crystal	symmetry	system	method	remark	result
Ba₃CeRu₂O₉	No. 194	-	r2SCAN	-	electron effective mass 7.80 electron masses
graphite (C)	P63/mmc	Zn substituting for C (site 1 of 2), 1 in 48	HSE06	doubtful: a hybrid seldom loses a moment, so this one has probably kept a false state from its start	calculated gap between filled and empty levels 0.000 eV; net spin moment of the cell 0.000 μB; largest spin moment on one atom 0.069 μB
AuAg$_{3}$	No. 139	-2% biaxial strain parallel to (001)	r2SCAN	-	density of states within about 0.2 eV of the Fermi level 0.248 states/eV per atom; mean Fermi velocity 13.55 10⁵ m/s; energy relative to the unstrained cell 4.756 meV/atom; mean in-plane stress, positive in tension -2.130 GPa
BaBi2O6	P-31m	-	PET-OMAD-S (machine-learned potential)	-	lowest optical phonon at the zone centre (negative if imaginary) 76.72 cm⁻¹
SrMgZn$_{10}$	No. 47	-	r2SCAN	-	colour CIELAB (L*) 86; colour CIELAB (a*) -1; colour CIELAB (b*) -3; colour CIELAB (C*) 3
CoN	No. 216	-	r2SCAN	-	largest atomic moment 1.12 μB; magnetisation 0.00 T; size of the spin polarisation at Fermi level 0.00 %; lead of parallel spins over the best other order -37 meV per magnetic atom
Ru$_{2}$TiAl	No. 123	-	r2SCAN	metallic, and in good metals electrons carry most of the heat	bulk over shear modulus 2.17; longitudinal sound speed 6.62 km/s; transverse sound speed 3.54 km/s; mean sound speed 3.95 km/s; Debye temperature 490 K; minimum lattice thermal conductivity 1.3 W/(m K)
CsKBaCdBi$_{2}$	No. 26	-	r²SCAN+rVV10	-	calculated band gap 0.00 eV
CaNiP2O7	P-1	-	r²SCAN+U	-	Neel temperature 6.4 K; mean field temperature 9.3 K; Curie Weiss temperature -3.5 K; magnon bandwidth 3.1 meV; fastest magnon speed 1.0 km/s; slowest magnon speed 0.59 km/s
YIrAl4Si2	P4/mmm	-	r2SCAN	-	field gradient Vzz (Y) 3.30 ×10²¹ V/m²; field gradient's asymmetry (Y) 0.00; field gradient Vzz (Al) -3.48 ×10²¹ V/m²; field gradient's asymmetry (Al) 0.84; quadrupole coupling size (Al) 12.3 MHz; highest NQR line (Al) 3.35 MHz
RbFeMo$_{2}$O$_{8}$	No. 164	-	r²SCAN+D4	the highest of several in any direction; with HSE06's ε∞	LO phonon at Γ 971 cm⁻¹
CaLa$_{2}$InS	No. 123	-	PBEsol	-	lowest optical phonon at the zone centre (negative if imaginary) 44.39 cm⁻¹
BaPt$_{2}$Zn$_{4}$	No. 136	-	r2SCAN	-	unscreened plasma energy of free electrons 4.88 eV; least unscreened plasma energy over polarisations 4.23 eV; lowest plasmon 11.17 eV; sunlight absorbed by an opaque piece 41 %; daylight through a 10 nm film 23 %; width of hyperbolic range 0.00 eV
Y3TeSe2	P-3m1	-	r²SCAN+rVV10	-	mean Bader charge (Y) 1.65 e; mean Bader charge (Te) -1.53 e; mean Bader charge (Se) -1.72 e
Fe$_{2}$Co	No. 139	external pressure of 16 GPa	MACE-MPA-0 (machine-learned potential)	-	lowest optical phonon at the zone centre (negative if imaginary) 220.3 cm⁻¹
PaRhSbH	P3m1	-	r2SCAN	-	calculated least direct gap with spin-orbit coupling 0.28 eV